Computed values

| compound | space group | case | functional | remark | result |
|---|---|---|---|---|---|
| AgZrF5 | Immm | holes | HSE06 + spin-orbit coupling | - | thermopower at 300 K for a doping level of 1e+18 cm⁻³ 749 μV K⁻¹; thermopower at 300 K for a doping level of 1e+19 cm⁻³ 550 μV K⁻¹; thermopower at 300 K for a doping level of 1e+20 cm⁻³ 353 μV K⁻¹; thermopower at 300 K for a doping level of 1e+21 cm⁻³ 164 μV K⁻¹ |
| SrAgScS3 | P21/m | electron transport | r²SCAN + spin-orbit coupling | The undoped crystal's own electrons and holes change the coefficient by 10 μV/K or more up to 10¹⁸ per cm³ at 900 K, and the second set's often at heavier doping and lower temperature too. Those values hang on the gap, and on giving electrons and holes the same relaxation time. r2SCAN usually makes a gap too narrow. HSE06 gives these bands a gap of 1.61 eV | thermopower at 300 K for a doping level of 1e+18 cm⁻³ -451 μV K⁻¹; thermopower at 300 K for a doping level of 1e+19 cm⁻³ -258 μV K⁻¹; thermopower at 300 K for a doping level of 1e+20 cm⁻³ -97 μV K⁻¹; thermopower at 300 K for a doping level of 1e+21 cm⁻³ -20 μV K⁻¹ |
| Ca2BiO2(AsO4) | Cmc21 | electron transport | HSE06 + spin-orbit coupling | - | thermopower at 300 K for a doping level of 1e+18 cm⁻³ -563 μV K⁻¹; thermopower at 300 K for a doping level of 1e+19 cm⁻³ -367 μV K⁻¹; thermopower at 300 K for a doping level of 1e+20 cm⁻³ -184 μV K⁻¹; thermopower at 300 K for a doping level of 1e+21 cm⁻³ -38 μV K⁻¹ |
| orthorhombic lanthanum indium oxide | - | electron transport | r²SCAN + spin-orbit coupling | - | thermopower at 300 K for a doping level of 1e+18 cm⁻³ -398 μV K⁻¹; thermopower at 300 K for a doping level of 1e+19 cm⁻³ -208 μV K⁻¹; thermopower at 300 K for a doping level of 1e+20 cm⁻³ -66 μV K⁻¹ |
| AsTeSe3 | P21/m | electron transport | HSE06 + spin-orbit coupling | - | thermopower at 300 K for a doping level of 1e+18 cm⁻³ 2 μV K⁻¹; thermopower at 300 K for a doping level of 1e+19 cm⁻³ 2 μV K⁻¹; thermopower at 300 K for a doping level of 1e+20 cm⁻³ 3 μV K⁻¹; thermopower at 300 K for a doping level of 1e+21 cm⁻³ 5 μV K⁻¹ |
| tetragonal rubidium hexabromotellurate(IV) | I4/m | holes | r²SCAN + spin-orbit coupling | - | thermopower at 300 K for a doping level of 1e+18 cm⁻³ 682 μV K⁻¹; thermopower at 300 K for a doping level of 1e+19 cm⁻³ 484 μV K⁻¹; thermopower at 300 K for a doping level of 1e+20 cm⁻³ 287 μV K⁻¹; thermopower at 300 K for a doping level of 1e+21 cm⁻³ 96 μV K⁻¹ |
| Sr3Se2S | P-3m1 | holes | r²SCAN + spin-orbit coupling | - | thermopower at 300 K for a doping level of 1e+18 cm⁻³ 488 μV K⁻¹; thermopower at 300 K for a doping level of 1e+19 cm⁻³ 298 μV K⁻¹; thermopower at 300 K for a doping level of 1e+20 cm⁻³ 140 μV K⁻¹; thermopower at 300 K for a doping level of 1e+21 cm⁻³ 34 μV K⁻¹ |
| trizinc diarsenate (Zn3(AsO4)2) | P21/c | electron transport | r²SCAN + spin-orbit coupling | - | thermopower at 300 K for a doping level of 1e+18 cm⁻³ -361 μV K⁻¹; thermopower at 300 K for a doping level of 1e+19 cm⁻³ -175 μV K⁻¹; thermopower at 300 K for a doping level of 1e+20 cm⁻³ -51 μV K⁻¹ |
| Sr2GeSe2S2 | Ama2 | holes | r²SCAN + spin-orbit coupling | - | thermopower at 300 K for a doping level of 1e+18 cm⁻³ 606 μV K⁻¹; thermopower at 300 K for a doping level of 1e+19 cm⁻³ 410 μV K⁻¹; thermopower at 300 K for a doping level of 1e+20 cm⁻³ 227 μV K⁻¹; thermopower at 300 K for a doping level of 1e+21 cm⁻³ 83 μV K⁻¹ |
| BiCuO2 | P21/m | holes | HSE06 + spin-orbit coupling | - | thermopower at 300 K for a doping level of 1e+18 cm⁻³ 652 μV K⁻¹; thermopower at 300 K for a doping level of 1e+19 cm⁻³ 455 μV K⁻¹; thermopower at 300 K for a doping level of 1e+20 cm⁻³ 264 μV K⁻¹; thermopower at 300 K for a doping level of 1e+21 cm⁻³ 116 μV K⁻¹ |
| LaAgTeS | R-3m | holes | r²SCAN + spin-orbit coupling | - | thermopower at 300 K for a doping level of 1e+18 cm⁻³ 499 μV K⁻¹; thermopower at 300 K for a doping level of 1e+19 cm⁻³ 302 μV K⁻¹; thermopower at 300 K for a doping level of 1e+20 cm⁻³ 119 μV K⁻¹; thermopower at 300 K for a doping level of 1e+21 cm⁻³ 43 μV K⁻¹ |
| barium closo-dodecaborate (BaB12H12) | P31c | holes | r²SCAN + spin-orbit coupling | The holes are so heavy that they may hop rather than move in bands, which the calculation assumes | thermopower at 300 K for a doping level of 1e+18 cm⁻³ 800 μV K⁻¹; thermopower at 300 K for a doping level of 1e+19 cm⁻³ 602 μV K⁻¹; thermopower at 300 K for a doping level of 1e+20 cm⁻³ 403 μV K⁻¹; thermopower at 300 K for a doping level of 1e+21 cm⁻³ 204 μV K⁻¹ |
| MgBe2Te3 | Cc | electrons | HSE06 + spin-orbit coupling | - | thermopower at 300 K for a doping level of 1e+18 cm⁻³ -372 μV K⁻¹; thermopower at 300 K for a doping level of 1e+19 cm⁻³ -186 μV K⁻¹; thermopower at 300 K for a doping level of 1e+20 cm⁻³ -80 μV K⁻¹; thermopower at 300 K for a doping level of 1e+21 cm⁻³ -27 μV K⁻¹ |
| keutschite (AgCu2AsS4) | - | electron transport | r²SCAN + spin-orbit coupling | The undoped crystal's own electrons and holes change the coefficient by 10 μV/K or more up to 10¹⁸ per cm³ at 600 K and up to 10¹⁹ at 900 K, and the second set's often at heavier doping and lower temperature too. Those values hang on the gap, and on giving electrons and holes the same relaxation time. r2SCAN usually makes a gap too narrow. HSE06 gives these bands a gap of 1.21 eV | thermopower at 300 K for a doping level of 1e+18 cm⁻³ -280 μV K⁻¹; thermopower at 300 K for a doping level of 1e+19 cm⁻³ -161 μV K⁻¹; thermopower at 300 K for a doping level of 1e+20 cm⁻³ -104 μV K⁻¹; thermopower at 300 K for a doping level of 1e+21 cm⁻³ -41 μV K⁻¹ |
| kesterite AZTS | - | holes | r²SCAN + spin-orbit coupling | The undoped crystal's own electrons and holes change the coefficient by 10 μV/K or more up to 10¹⁸ per cm³ at 900 K, and the second set's often at heavier doping and lower temperature too. Those values hang on the gap, and on giving electrons and holes the same relaxation time. r2SCAN usually makes a gap too narrow. HSE06 gives these bands a gap of 1.63 eV | thermopower at 300 K for a doping level of 1e+18 cm⁻³ 504 μV K⁻¹; thermopower at 300 K for a doping level of 1e+19 cm⁻³ 314 μV K⁻¹; thermopower at 300 K for a doping level of 1e+20 cm⁻³ 166 μV K⁻¹; thermopower at 300 K for a doping level of 1e+21 cm⁻³ 71 μV K⁻¹ |
| La6UO12 | R-3 | electron transport | r²SCAN + spin-orbit coupling | The electrons are so heavy that they may hop rather than move in bands, which the calculation assumes | thermopower at 300 K for a doping level of 1e+18 cm⁻³ -746 μV K⁻¹; thermopower at 300 K for a doping level of 1e+19 cm⁻³ -547 μV K⁻¹; thermopower at 300 K for a doping level of 1e+20 cm⁻³ -348 μV K⁻¹; thermopower at 300 K for a doping level of 1e+21 cm⁻³ -137 μV K⁻¹ |
| lanthanum(III) fluoride (LaF3) | P63/mmc | holes | r²SCAN + spin-orbit coupling | - | thermopower at 300 K for a doping level of 1e+18 cm⁻³ 617 μV K⁻¹; thermopower at 300 K for a doping level of 1e+19 cm⁻³ 420 μV K⁻¹; thermopower at 300 K for a doping level of 1e+20 cm⁻³ 228 μV K⁻¹; thermopower at 300 K for a doping level of 1e+21 cm⁻³ 81 μV K⁻¹ |
| Ga2TiO5 | C2/c | holes | HSE06 + spin-orbit coupling | - | thermopower at 300 K for a doping level of 1e+18 cm⁻³ 685 μV K⁻¹; thermopower at 300 K for a doping level of 1e+19 cm⁻³ 488 μV K⁻¹; thermopower at 300 K for a doping level of 1e+20 cm⁻³ 296 μV K⁻¹; thermopower at 300 K for a doping level of 1e+21 cm⁻³ 135 μV K⁻¹ |
| Rb3SiF7 | P4/mbm | holes | r²SCAN + spin-orbit coupling | The holes are so heavy that they may hop rather than move in bands, which the calculation assumes | thermopower at 300 K for a doping level of 1e+18 cm⁻³ 832 μV K⁻¹; thermopower at 300 K for a doping level of 1e+19 cm⁻³ 634 μV K⁻¹; thermopower at 300 K for a doping level of 1e+20 cm⁻³ 435 μV K⁻¹; thermopower at 300 K for a doping level of 1e+21 cm⁻³ 236 μV K⁻¹ |
| zinc tantalate (ZnTa2O6) | Pbcn | electron transport | HSE06 + spin-orbit coupling | - | thermopower at 300 K for a doping level of 1e+18 cm⁻³ -613 μV K⁻¹; thermopower at 300 K for a doping level of 1e+19 cm⁻³ -414 μV K⁻¹; thermopower at 300 K for a doping level of 1e+20 cm⁻³ -218 μV K⁻¹; thermopower at 300 K for a doping level of 1e+21 cm⁻³ -66 μV K⁻¹ |
| SiN2 | Pa-3 | holes | r²SCAN + spin-orbit coupling | - | thermopower at 300 K for a doping level of 1e+18 cm⁻³ 663 μV K⁻¹; thermopower at 300 K for a doping level of 1e+19 cm⁻³ 465 μV K⁻¹; thermopower at 300 K for a doping level of 1e+20 cm⁻³ 268 μV K⁻¹; thermopower at 300 K for a doping level of 1e+21 cm⁻³ 91 μV K⁻¹ |
| Ca(AsF6)2 | P-4m2 | electrons | r²SCAN + spin-orbit coupling | - | thermopower at 300 K for a doping level of 1e+18 cm⁻³ -471 μV K⁻¹; thermopower at 300 K for a doping level of 1e+19 cm⁻³ -276 μV K⁻¹; thermopower at 300 K for a doping level of 1e+20 cm⁻³ -108 μV K⁻¹; thermopower at 300 K for a doping level of 1e+21 cm⁻³ -25 μV K⁻¹ |
| ZnGa2Te3Se | P1 | electron transport | r²SCAN + spin-orbit coupling | - | thermopower at 300 K for a doping level of 1e+18 cm⁻³ -312 μV K⁻¹; thermopower at 300 K for a doping level of 1e+19 cm⁻³ -135 μV K⁻¹; thermopower at 300 K for a doping level of 1e+20 cm⁻³ -67 μV K⁻¹; thermopower at 300 K for a doping level of 1e+21 cm⁻³ -37 μV K⁻¹ |
| ordered Mg0.5Zn0.5O | I-42d | holes | r²SCAN + spin-orbit coupling | - | thermopower at 300 K for a doping level of 1e+18 cm⁻³ 709 μV K⁻¹; thermopower at 300 K for a doping level of 1e+19 cm⁻³ 512 μV K⁻¹; thermopower at 300 K for a doping level of 1e+20 cm⁻³ 322 μV K⁻¹; thermopower at 300 K for a doping level of 1e+21 cm⁻³ 164 μV K⁻¹ |
| Sc2HfS5 | Cmcm | holes | HSE06 + spin-orbit coupling | - | thermopower at 300 K for a doping level of 1e+18 cm⁻³ 458 μV K⁻¹; thermopower at 300 K for a doping level of 1e+19 cm⁻³ 264 μV K⁻¹; thermopower at 300 K for a doping level of 1e+20 cm⁻³ 101 μV K⁻¹; thermopower at 300 K for a doping level of 1e+21 cm⁻³ 31 μV K⁻¹ |
| Mg(BH4)2 | P42nm | holes | HSE06 + spin-orbit coupling | - | thermopower at 300 K for a doping level of 1e+18 cm⁻³ 739 μV K⁻¹; thermopower at 300 K for a doping level of 1e+19 cm⁻³ 542 μV K⁻¹; thermopower at 300 K for a doping level of 1e+20 cm⁻³ 351 μV K⁻¹; thermopower at 300 K for a doping level of 1e+21 cm⁻³ 186 μV K⁻¹ |
| CuInZrSe3 | Cmcm | holes | r²SCAN + spin-orbit coupling | The undoped crystal's own electrons and holes change the coefficient by 10 μV/K or more up to 10¹⁹ per cm³ at 600 K and up to 10²⁰ at 900 K, and the second set's often at heavier doping and lower temperature too. Those values hang on the gap, and on giving electrons and holes the same relaxation time. r2SCAN usually makes a gap too narrow. HSE06 gives these bands a gap of 0.78 eV | thermopower at 300 K for a doping level of 1e+18 cm⁻³ 486 μV K⁻¹; thermopower at 300 K for a doping level of 1e+19 cm⁻³ 296 μV K⁻¹; thermopower at 300 K for a doping level of 1e+20 cm⁻³ 137 μV K⁻¹; thermopower at 300 K for a doping level of 1e+21 cm⁻³ 43 μV K⁻¹ |
| MgIn2O4 | Imma | electrons | HSE06 + spin-orbit coupling | - | thermopower at 300 K for a doping level of 1e+18 cm⁻³ -321 μV K⁻¹; thermopower at 300 K for a doping level of 1e+19 cm⁻³ -142 μV K⁻¹; thermopower at 300 K for a doping level of 1e+20 cm⁻³ -38 μV K⁻¹ |
| BiSiTe3 | R-3 | electron transport | HSE06 + spin-orbit coupling | - | thermopower at 300 K for a doping level of 1e+18 cm⁻³ -264 μV K⁻¹; thermopower at 300 K for a doping level of 1e+19 cm⁻³ -114 μV K⁻¹; thermopower at 300 K for a doping level of 1e+20 cm⁻³ -55 μV K⁻¹ |
| η-Ta2N3 | Pnma | electrons | HSE06 + spin-orbit coupling | - | thermopower at 300 K for a doping level of 1e+18 cm⁻³ 6 μV K⁻¹; thermopower at 300 K for a doping level of 1e+19 cm⁻³ 6 μV K⁻¹; thermopower at 300 K for a doping level of 1e+20 cm⁻³ 6 μV K⁻¹; thermopower at 300 K for a doping level of 1e+21 cm⁻³ 8 μV K⁻¹ |
| AgMg2GaTe4 | I-42m | electrons | r²SCAN + spin-orbit coupling | - | thermopower at 300 K for a doping level of 1e+18 cm⁻³ -401 μV K⁻¹; thermopower at 300 K for a doping level of 1e+19 cm⁻³ -221 μV K⁻¹; thermopower at 300 K for a doping level of 1e+20 cm⁻³ -84 μV K⁻¹; thermopower at 300 K for a doping level of 1e+21 cm⁻³ -34 μV K⁻¹ |
| α-gallium germanium telluride | - | electron transport | HSE06 + spin-orbit coupling | - | thermopower at 300 K for a doping level of 1e+18 cm⁻³ -480 μV K⁻¹; thermopower at 300 K for a doping level of 1e+19 cm⁻³ -285 μV K⁻¹; thermopower at 300 K for a doping level of 1e+20 cm⁻³ -114 μV K⁻¹; thermopower at 300 K for a doping level of 1e+21 cm⁻³ -22 μV K⁻¹ |